DFT results

Within r²SCAN, Ag₃Au₇Sn₂ (P2/m) is found to have an interband part of Im ε(ω) at a photon energy of 3 eV of 5.6 and an interband part of Im ε(ω) at a photon energy of 5 eV of 4.2.
SrLa3Mn4O12 (Im-3m) was studied in r²SCAN+U, where its interband part of Im ε(ω) at a photon energy of 3 eV equals 0.46 and its interband part of Im ε(ω) at a photon energy of 5 eV equals 3.3.
Y3Au4Si4 (Immm) was studied in r²SCAN, where its interband part of Im ε(ω) at a photon energy of 0.5 eV equals 42, its interband part of Im ε(ω) at a photon energy of 0.75 eV equals 17, its interband part of Im ε(ω) at a photon energy of 1 eV equals 21, its interband part of Im ε(ω) at a photon energy of 1.25 eV equals 21, its interband part of Im ε(ω) at a photon energy of 1.5 eV equals 24 and its interband part of Im ε(ω) at a photon energy of 2 eV equals 20.
Ca₄AuInPb₂ (R3̄m) was studied in r²SCAN, where its interband part of Im ε(ω) at a photon energy of 0.5 eV equals 123, its interband part of Im ε(ω) at a photon energy of 0.75 eV equals 84, its interband part of Im ε(ω) at a photon energy of 1 eV equals 70, its interband part of Im ε(ω) at a photon energy of 1.25 eV equals 33, its interband part of Im ε(ω) at a photon energy of 1.5 eV equals 22 and its interband part of Im ε(ω) at a photon energy of 2 eV equals 9.7.
Within r²SCAN, Pt₃BBi (C2/m) is found to have an interband part of Im ε(ω) at a photon energy of 3 eV of 14 and an interband part of Im ε(ω) at a photon energy of 5 eV of 9.2.
Within r²SCAN, TiNbAl (Pnma) is found to have an interband part of Im ε(ω) at a photon energy of 3 eV of 20 and an interband part of Im ε(ω) at a photon energy of 5 eV of 7.3.
Sc₄TiAl₃ (P4/mmm) was studied in r²SCAN, where its interband part of Im ε(ω) at a photon energy of 0.5 eV equals 21, its interband part of Im ε(ω) at a photon energy of 0.75 eV equals 25, its interband part of Im ε(ω) at a photon energy of 1 eV equals 24, its interband part of Im ε(ω) at a photon energy of 1.25 eV equals 24, its interband part of Im ε(ω) at a photon energy of 1.5 eV equals 30 and its interband part of Im ε(ω) at a photon energy of 2 eV equals 23.
Within r²SCAN, LiZn13 (Fm-3c) is found to have an interband part of Im ε(ω) at a photon energy of 3 eV of 20 and an interband part of Im ε(ω) at a photon energy of 5 eV of 3.1.
Within r²SCAN, LaNi₂Zn₃ (P6/mmm) is found to have an interband part of Im ε(ω) at a photon energy of 0.5 eV of 70, an interband part of Im ε(ω) at a photon energy of 0.75 eV of 40, an interband part of Im ε(ω) at a photon energy of 1 eV of 37, an interband part of Im ε(ω) at a photon energy of 1.25 eV of 21, an interband part of Im ε(ω) at a photon energy of 1.5 eV of 16 and an interband part of Im ε(ω) at a photon energy of 2 eV of 12.
Within r²SCAN, Ca₂La₃Rh₂ (C2/m) is found to have an interband part of Im ε(ω) at a photon energy of 0.5 eV of 68, an interband part of Im ε(ω) at a photon energy of 0.75 eV of 38, an interband part of Im ε(ω) at a photon energy of 1 eV of 36, an interband part of Im ε(ω) at a photon energy of 1.25 eV of 31, an interband part of Im ε(ω) at a photon energy of 1.5 eV of 23 and an interband part of Im ε(ω) at a photon energy of 2 eV of 14.
Sc3Mg3Zn2 (R3m) was studied in r²SCAN, where its interband part of Im ε(ω) at a photon energy of 0.5 eV equals 79, its interband part of Im ε(ω) at a photon energy of 0.75 eV equals 42, its interband part of Im ε(ω) at a photon energy of 1 eV equals 30, its interband part of Im ε(ω) at a photon energy of 1.25 eV equals 22, its interband part of Im ε(ω) at a photon energy of 1.5 eV equals 18 and its interband part of Im ε(ω) at a photon energy of 2 eV equals 18.
Within r²SCAN, Ca₂RuIr₃Si₄ (P4̄m2) is found to have an interband part of Im ε(ω) at a photon energy of 3 eV of 11 and an interband part of Im ε(ω) at a photon energy of 5 eV of 6.1.